Fe$_9$ZnGe$_2$ (I4/mmm) by DFT (r2SCAN) => crystal density 8.16 g/cm3, energy above the convex hull of competing phases 51 meV/atom, cohesive energy (E$_{coh}$) 4.28 eV/atom, DOS at E$_F$ 0.50 per eV per atom
B$_2$O$_2$S (P2$_1$/m) by r2SCAN+rVV10 => crystal density 1.99 g/cm3, energy above the convex hull of competing phases 38 meV/atom, cohesive energy (E$_{coh}$) 6.12 eV/atom
Ni$_7$Ti$_9$O$_{24}$ (R3) by DFT (r2SCAN) => crystal density 5.06 g/cm3, energy above the convex hull of competing phases 45 meV/atom, cohesive energy (E$_{coh}$) 6.13 eV/atom, DOS at E$_F$ 0.32 per eV per atom
Li$_2$CaO (P4/nmm) by DFT (r2SCAN) => crystal density 1.68 g/cm3, energy above the convex hull of competing phases 21 meV/atom, cohesive energy (E$_{coh}$) 3.61 eV/atom, DOS at E$_F$ 0.25 per eV per atom